DFT results

HfTaSi (Pnma) was studied in DFT-r2SCAN, where its unit cell volume equals 210.1 Å³ and its number of formula units Z equals 4.

trigonal silver fulminate (AgCNO) was studied in r²SCAN+rVV10, where its unit cell volume (hexagonal axes) equals 1143 Å³, its number of formula units Z equals 18 and its volume per atom equals 15.87 Å³.

monoclinic CdHg₄SSe₂Te₂ (Cm) was studied in DFT-PBEsol, where its unit cell volume equals 602.3 Å³ and its number of formula units Z equals 2.

orthorhombic Ge₄Mo₃Si₂ (C222) was studied in DFT-PBEsol, where its unit cell volume equals 257.2 Å³ and its number of formula units Z equals 2.

Within r²SCAN+D3(BJ), monoclinic GaGeTe (gallium germanium telluride) (C2/m) is found to have a unit cell volume of 331.2 Å³ and a number of atoms in the cell of 12.

Within r²SCAN+rVV10, tetragonal AgAl₂CuTe₄ (I-4) is found to have a unit cell volume (Z = 2) of 457.3 Å³.

3R-silver nickel oxide (R-3m) was studied in r²SCAN+U, where its unit cell volume (hexagonal axes) equals 137.6 Å³ and its number of atoms in the cell equals 12.

Within DFT-PBEsol, monoclinic Fe₂GeS₂Se (Pc) is found to have a unit cell volume of 169.1 Å³ and a number of formula units Z of 2.

Within DFT-PBE, tetragonal BaGa₂Li₂ (I4/mmm) is found to have a unit cell volume of 247.3 Å³, a number of atoms in the cell of 10 and a volume per atom of 24.73 Å³.

monoclinic FeNiS₄ (P2/m) was studied in MACE-MPA-0 (machine-learned potential), where its unit cell volume equals 84.12 Å³ and its number of formula units Z equals 1.

Within DFT-HSE06, K2NaGeOF5 (I4mm) is found to have a unit cell volume (Z = 2) of 285.7 Å³.

Within r²SCAN+rVV10, monoclinic HfPd₂Se₆Ta (C2/m) is found to have a unit cell volume (80 atoms) of 1822 Å³ and a volume per atom of 22.78 Å³.

orthorhombic Pt₃Si (Pnma) was studied in DFT-r2SCAN, where its unit cell volume equals 237.3 Å³ and its number of formula units Z equals 4.

tetragonal CoCuFeS₄Zn (I-4) was studied in r²SCAN+rVV10, where its unit cell volume equals 290.9 Å³ and its number of atoms in the cell equals 16.

trigonal AlGaN₂ (P3m1) was studied in MACE-MPA-0+D3(BJ) (machine-learned potential), where its unit cell volume equals 43.82 Å³, its number of atoms in the cell equals 4 and its volume per atom equals 10.96 Å³.

Within PET-OMat-S (machine-learned potential), GaSc2BN4 (Pm) is found to have a unit cell volume (Z = 1) of 85.43 Å³.